revM11 predicts that K2CrOCl5 (Cm) (remark: another spin order may be lower) has a M_tot of 1.00 μB per formula unit.
AM05 gives scacchite (manganese dichloride) (R-3m) (remark: it relaxed far from the starting structure; in its own antiferromagnetic order) a magnetic moment per formula unit of 0.00 μB.